Computed values

cubic BAs by PBEsol → ω_TO(Γ) 691 cm-1 [experiment: zone-centre TO phonon = 695 cm⁻¹ (zinc blende, Raman scattering)]
rock salt EuS by HSE06+D3 → ω_TO(Γ) 190 cm-1 [experiment: zone-centre TO phonon = 178 cm⁻¹ (300 K)]
rock salt AgF (space group Fm-3m) by AM05 → ω_TO(Γ) 174 cm-1 [experiment: zone-centre TO phonon = 5.1 THz, or 170 cm⁻¹ (NaCl structure)]